Cs2PtAs2 [Cmcm, #63] | DFT-r2SCAN | heat of formation -0.66 eV/atom
BaLaNO [R3m, #160], -2.4% biaxial strain in (0001), no Poisson relaxation | r2SCAN+rVV10 | calculated direct band gap 0.924 eV
AgSeO3 [C2/m] | r2SCAN+rVV10 | largest local moment 0.37 Bohr magnetons | net magnetization 0.00 T | energy advantage of parallel spin alignment over the best alternative arrangement -55 meV per magnetic atom
(SiO2)0.92(GeO2)0.08 glass | r2SCAN+rVV10 (remark: a learned potential made the glass; the cells have voids; this method failed its lab check; its conductivities tend to be low) | thermal conductivity at room temperature from Allen-Feldman theory 0.882 W m-1 K-1 | thermal diffusivity α at room temperature 0.536 mm²/s